strontium magnesium palladium silicide (SrMgPdSi$_{2}$) (space group I$\bar{4}$m2) | r²SCAN | mean Sr Bader volume 18.0 Å^3 | mean Mg Bader volume 6.1 Å^3 | mean Pd Bader volume 24.5 Å^3 | mean Si Bader volume 25.1 Å^3
BaCdSbF(100) slab (space group P4/nmm), terminated by BaCdSbF over BaCdSbF, from the bulk band edges | HSE | surface ionization potential (IP) 3.5 eV
In3Ga11 (space group Immm) | r²SCAN | mean In Bader volume 23.4 Å^3 | mean Ga Bader volume 19.2 Å^3
Sc5O2 (space group C2/c) | DFT-LDA | E$_{form}$ -1.9 eV per atom
YTaO2(TeO3)2 (space group Cmce) | r2SCAN shifted to the HSE06 gap | direct absorption edge (α = 1 μm⁻¹) 4.96 eV | calculated absorption onset energy minus bandgap 0.69 eV | direct absorption edge (α = 10 μm⁻¹) 5.28 eV | direct optical absorption coefficient α at λ = 589 nm 0.00 per μm | maximum theoretical PV efficiency for a 0.5-micrometer-thick absorber (direct absorption only) 0.0 %
Ti3GeO8 (space group C222), interstitial O, in the growth that favours it most | r2SCAN with HSE06 band edges | formation energy at the VBM for charge state -2 8.19 eV
zirconium cobalt germanide (Zr$_{6}$CoGe$_{2}$) (space group P$\bar{6}$2m) | r²SCAN | EFG tensor eigenvalue V$_{zz}$ for Co 8.29 ×10²¹ V/m² | EFG asymmetry parameter η at the Co site 0.00 | absolute value of the nuclear quadrupole coupling constant of cobalt 84.2 MHz | highest Co NQR frequency 18.1 MHz | EFG tensor eigenvalue V$_{zz}$ for Ge 5.20 ×10²¹ V/m² | EFG asymmetry parameter η at the Ge site 0.00
Ba2AgCuBi2 (space group P-6m2) | GGA-PBEsol | C$_{33}$ 49.87 GPa | C$_{44}$ 24.97 GPa | ν$_{VRH}$ 0.243 | longitudinal sound velocity v$_{l}$ (polycrystalline) 3.134 km s⁻¹ | S-wave velocity of the polycrystalline material 1.826 km s⁻¹ | Debye characteristic temperature from elastic data 192.1 K